- BNi2Rh4Sn2 (I4/mmm): r²SCAN principal EFG component V_zz at the Sn site -3.68 ×10²¹ V/m², quadrupole asymmetry parameter for tin 0.00, principal EFG component V_zz at the B site 0.33 ×10²¹ V/m², quadrupole asymmetry parameter for boron 0.00, size of the B NMR quadrupolar coupling C_Q 0.326 MHz, highest B NQR frequency 0.163 MHz
- MgSc2GeO6 (R-3), on the lattice of MgY2GeO6: ωB97X theoretical bandgap energy 11.4 eV
- Bi2EuIO4 (P4/mmm), at 600 K: r²SCAN size of cubic forces relative to harmonic forces in per cent for classical thermal motion 22, % of heat-carrying phonon scattering from 4ph processes 20, percentage of κ_lat carried by phonon coherences 10
- Mo2S4Se2W (P3m1), electron transport: HSE06 + SOC 300 K Seebeck coefficient when doped to 1e+18 carriers per cubic centimeter -485 uV/K, 300 K Seebeck coefficient when doped to 1e+19 carriers per cubic centimeter -287 uV/K, 300 K Seebeck coefficient when doped to 1e+20 carriers per cubic centimeter -99 uV/K, 300 K Seebeck coefficient when doped to 1e+21 carriers per cubic centimeter -42 uV/K
- Pt7Zn (Fm-3m): GFN1-xTB (tight binding) lowest ω_opt(Γ) (< 0 if imaginary) 49.96 cm-1
- Ba4NiSbO8 (Cmmm), at 300 K: r2SCAN+U lattice heat conductivity 4.7 W/(m K), isotope-pure lattice thermal conductivity (LTC) 4.8 W/(m K), lattice thermal conductivity of a polycrystal with 100 nm grains 3.2 W/(m K), thermal diffusivity of the lattice 2.1 mm²/s, volumetric specific heat at constant volume 2.25 MJ/(m³ K), heat-capacity-weighted anharmonic linewidth-to-frequency ratio in percent 2.4
- wurtzite LiBr (P63mc): the relaxation of a second structure type (r2SCAN) theoretical E_g^KS(zinc-blende phase) − E_g^KS(initial phase) 0.01 eV, volume change on transformation to the zinc-blende structure -0.20 %
- Ca2F6LiNa (R3): HSE theoretical minimum direct band gap 9.19 eV, bandgap calculated with spin–orbit coupling (SOC) 9.18 eV
- Al3CHf5 (P6_3/mcm): r²SCAN E_form -0.5 eV/atom
- AsAu3KNa2Sb (R3m): SG4 E_form -0.3 eV/atom
- NaAuF4 (sodium tetrafluoroaurate(III)) (I4/mcm): r²SCAN E_form -1.9 eV/atom
- Bi3InO7 (C222_1): r²SCAN energy above the convex hull 87 meV per atom, cohesive energy of the solid 3.89 eV/atom, mass per unit volume 8.91 g/cm3, formation enthalpy with spin-orbit coupling -1.106 eV/atom
- Ga2In3P2Sb3 (C2): PET-MAD-S 1.6 (machine-learned potential) (remark: without LO-TO splitting) highest Γ-point phonon frequency 328 cm-1
- FeIn3Sc4 (P4/mmm): r²SCAN log-log slope of magnetic moment versus volume 1.32, bulk modulus of elasticity 74.5 GPa
- RhGeTe (P21/c): r²SCAN elastic modulus c46 -22.9 GPa
- Cmcm Y3Ge4(001) on Pnma CaTiO3(001): r2SCAN+rVV10 (remark: this method failed a lab check: work of separation) ideal work of separation 1.32 J m-2
- Co13La6Sb (I4/mcm): r²SCAN theoretical bandgap energy 0.0 eV
- B2BaCaO5 (P2_1/c): r2SCAN + SOC valence-band spin splitting 0.00 meV, valence-band spin-splitting strength α_v 0.00 eV Å, spin splitting Δ_CB 0.00 meV, spin-splitting parameter α of the conduction band 0.00 eV Å
- KCu2H3P2O8F2 (C2/m): r²SCAN shear modulus μ 25.5 GPa, Young's modulus (Y) 65.0 GPa, Poisson ratio (ν) 0.27, mass per unit volume 3.32 g/cm3, bulk modulus of elasticity 44.6 GPa, A^U 0.65
- (11-20)-oriented Bi2CaLi2Na2 surface (R-3m), 7.4 Å film: r²SCAN theoretical bandgap energy 0.9 eV
- SSb2Se2 (Pnma): r2SCAN+rVV10 mass per unit volume 5.30 g/cm3, ΔE vs. competing phases 0 meV per atom, cohesive energy of the solid 3.11 eV/atom
- Ca2In2S5 (P-3m1), hole carriers: r2SCAN + SOC (remark: The undoped crystal's own electrons and holes change the coefficient by 10 μV/K or more up to 10¹⁸ per cm³ at 900 K, and the second set's often at heavier doping and lower temperature too. Those values hang on the gap, and on giving electrons and holes the same relaxation time. r2SCAN usually makes a gap too narrow. HSE06 gives these bands a gap of 1.64 eV) (S²σ/τ)_max at T = 300 K 5.7 ×10¹⁰ W/(m K² s), (S²σ/τ)_max at T = 600 K 13 ×10¹⁰ W/(m K² s), (S²σ/τ)_max at T = 900 K 19 ×10¹⁰ W/(m K² s)
- AlBiCu2Se4 (I-42m), electron transport: r2SCAN + SOC (remark: The undoped crystal's own electrons and holes change the coefficient by 10 μV/K or more up to 10¹⁹ per cm³ at 300 K, up to 10²⁰ at 600 K and up to 10²⁰ at 900 K, and the second set's often at heavier doping and lower temperature too. Those values, of which some even have their sign reversed, hang on the gap, and on giving electrons and holes the same relaxation time. r2SCAN usually makes a gap too narrow. HSE06 gives these bands a gap of 0.38 eV) 600 K Seebeck coefficient when doped to 1e+18 carriers per cubic centimeter 60 uV/K, 600 K Seebeck coefficient when doped to 1e+19 carriers per cubic centimeter 29 uV/K, 600 K Seebeck coefficient when doped to 1e+20 carriers per cubic centimeter -131 uV/K, 600 K Seebeck coefficient when doped to 1e+21 carriers per cubic centimeter -61 uV/K
- Mg2V2O7 (magnesium pyrovanadate) (C2/c): r2SCAN shifted to the HSE06 gap n_∞ 1.91, electronic contribution to the dielectric constant 3.65, refractive index at 589 nm 1.96, birefringence in the long-wavelength limit 0.072, double refraction for 589 nm light 0.074, Abbe no. 24